Computed values

When Rb₂Ni₃S₄ [P6₃/mmc, #194] is calculated with r2SCAN, the V_zz at the Rb nucleus is 1.20 ×10²¹ V/m², the Rb quadrupolar asymmetry parameter η_Q is 0.00, the magnitude of C_Q(Rb) is 3.87 MHz, the highest zero-field quadrupole resonance frequency of the Rb nuclei is 1.94 MHz, the V_zz at the Ni nucleus is -11.6 ×10²¹ V/m² and the Ni quadrupolar asymmetry parameter η_Q is 0.48.
When Ca₅Bi₃O₁₂ [P6̄2m, #189] is calculated with r2SCAN, the V_zz at the Bi nucleus is 30.2 ×10²¹ V/m², the Bi quadrupolar asymmetry parameter η_Q is 0.88, the magnitude of C_Q(Bi) is 308 MHz and the highest zero-field quadrupole resonance frequency of the Bi nuclei is 48.0 MHz.
We ran r2SCAN on LaMgAgGe2 [I-4m2] and found that its V_zz at the La nucleus is 5.05 ×10²¹ V/m², its La quadrupolar asymmetry parameter η_Q is 0.00, its magnitude of C_Q(La) is 25.2 MHz, its highest zero-field quadrupole resonance frequency of the La nuclei is 5.39 MHz, its V_zz at the Mg nucleus is -0.75 ×10²¹ V/m² and its Mg quadrupolar asymmetry parameter η_Q is 0.00.
We ran r2SCAN+rVV10 on TaVSe₄ [C2/m, #12] and found that its V_zz at the Ta nucleus is -15.7 ×10²¹ V/m², its Ta quadrupolar asymmetry parameter η_Q is 0.32, its magnitude of C_Q(Ta) is 1204 MHz, its highest zero-field quadrupole resonance frequency of the Ta nuclei is 255 MHz, its V_zz at the V nucleus is -5.67 ×10²¹ V/m² and its V quadrupolar asymmetry parameter η_Q is 0.03.
When RbBaCrF₆ [Imma, #74] is calculated with r2SCAN+U, the V_zz at the Rb nucleus is -5.52 ×10²¹ V/m², the Rb quadrupolar asymmetry parameter η_Q is 0.64, the magnitude of C_Q(Rb) is 17.8 MHz, the highest zero-field quadrupole resonance frequency of the Rb nuclei is 9.50 MHz, the V_zz at the Ba nucleus is 10.6 ×10²¹ V/m² and the Ba quadrupolar asymmetry parameter η_Q is 0.34.
We ran r2SCAN on Mg2PdAl3 [P63/mmc] and found that its V_zz at the Mg nucleus is 0.16 ×10²¹ V/m², its Mg quadrupolar asymmetry parameter η_Q is 0.00, its magnitude of C_Q(Mg) is 0.757 MHz, its highest zero-field quadrupole resonance frequency of the Mg nuclei is 0.227 MHz, its V_zz at the Pd nucleus is -4.51 ×10²¹ V/m² and its Pd quadrupolar asymmetry parameter η_Q is 0.00.
When Sc₄Pd₂AuZn [R3̄m, #166] is calculated with r2SCAN, the V_zz at the Pd nucleus is 0.61 ×10²¹ V/m², the Pd quadrupolar asymmetry parameter η_Q is 0.00, the magnitude of C_Q(Pd) is 9.66 MHz, the highest zero-field quadrupole resonance frequency of the Pd nuclei is 2.90 MHz, the V_zz at the Zn nucleus is -0.94 ×10²¹ V/m² and the Zn quadrupolar asymmetry parameter η_Q is 0.00.
We ran r2SCAN+rVV10 on β-CsPbIBr₂ and found that its V_zz at the Cs nucleus is 4.22 ×10²¹ V/m², its Cs quadrupolar asymmetry parameter η_Q is 0.59, its magnitude of C_Q(Cs) is 0.350 MHz, its highest zero-field quadrupole resonance frequency of the Cs nuclei is 0.072 MHz, its V_zz at the Pb nucleus is -0.31 ×10²¹ V/m² and its Pb quadrupolar asymmetry parameter η_Q is 0.00.
We ran r2SCAN on ZnGa₆Sn [P1̄, #2] and found that its V_zz at the Zn nucleus is -5.42 ×10²¹ V/m², its Zn quadrupolar asymmetry parameter η_Q is 0.16, its magnitude of C_Q(Zn) is 16.0 MHz, its highest zero-field quadrupole resonance frequency of the Zn nuclei is 4.77 MHz, its V_zz at the Sn nucleus is -12.4 ×10²¹ V/m² and its Sn quadrupolar asymmetry parameter η_Q is 0.03.
We ran r2SCAN on SrPtIn₃ [I4mm, #107] and found that its V_zz at the Sr nucleus is 4.44 ×10²¹ V/m², its Sr quadrupolar asymmetry parameter η_Q is 0.00, its magnitude of C_Q(Sr) is 32.8 MHz and its highest zero-field quadrupole resonance frequency of the Sr nuclei is 5.46 MHz.
We ran r2SCAN+U on SrLa₂Co₃O₉ [C2/c, #15] and found that its V_zz at the Sr nucleus is 4.08 ×10²¹ V/m², its Sr quadrupolar asymmetry parameter η_Q is 0.35, its magnitude of C_Q(Sr) is 30.1 MHz, its highest zero-field quadrupole resonance frequency of the Sr nuclei is 4.96 MHz, its V_zz at the La nucleus is 5.06 ×10²¹ V/m² and its La quadrupolar asymmetry parameter η_Q is 0.39.
When YbMnGe [Pnma, #62] is calculated with r2SCAN, the V_zz at the Mn nucleus is 1.67 ×10²¹ V/m², the Mn quadrupolar asymmetry parameter η_Q is 0.69, the magnitude of C_Q(Mn) is 13.3 MHz, the highest zero-field quadrupole resonance frequency of the Mn nuclei is 3.72 MHz, the V_zz at the Ge nucleus is 4.05 ×10²¹ V/m² and the Ge quadrupolar asymmetry parameter η_Q is 0.23.
When CsMnAs [P4/nmm, #129] is calculated with r2SCAN+rVV10, the V_zz at the Cs nucleus is 0.113 ×10²¹ V/m², the Cs quadrupolar asymmetry parameter η_Q is 0.00, the magnitude of C_Q(Cs) is 0.0093 MHz, the highest zero-field quadrupole resonance frequency of the Cs nuclei is 0.002 MHz, the V_zz at the Mn nucleus is 2.54 ×10²¹ V/m² and the Mn quadrupolar asymmetry parameter η_Q is 0.00.
When Ti2AgN [Pmmn] is calculated with r2SCAN, the V_zz at the Ag nucleus is -1.02 ×10²¹ V/m², the Ag quadrupolar asymmetry parameter η_Q is 0.94, the V_zz at the N nucleus is -0.66 ×10²¹ V/m², the N quadrupolar asymmetry parameter η_Q is 0.06, the magnitude of C_Q(N) is 0.327 MHz and the highest zero-field quadrupole resonance frequency of the N nuclei is 0.250 MHz.
We ran r2SCAN on Pt₂AgB [Cmcm, #63] and found that its V_zz at the Ag nucleus is -2.20 ×10²¹ V/m², its Ag quadrupolar asymmetry parameter η_Q is 0.55 and its B quadrupolar asymmetry parameter η_Q is 0.23.
We ran r2SCAN+rVV10 on GdI [R3̄m, #166] and found that its V_zz at the Gd nucleus is -5.40 ×10²¹ V/m², its Gd quadrupolar asymmetry parameter η_Q is 0.00, its magnitude of C_Q(Gd) is 166 MHz, its highest zero-field quadrupole resonance frequency of the Gd nuclei is 82.9 MHz, its V_zz at the I nucleus is 6.45 ×10²¹ V/m² and its I quadrupolar asymmetry parameter η_Q is 0.01.